{"compound": "WMoO6", "space_group": "P4mm", "method": "PET-OMAD-S (machine-learned potential)", "unit-cell volume [Å³]": 111.5, "number of formula units Z": 1}
{"compound": "Ba3Cu2Sc2O5S2", "space_group": "I4/mmm", "method": "r2SCAN meta-GGA", "unit-cell volume (Z = 2) [Å³]": 466.5, "volume per atom [Å³]": 16.66}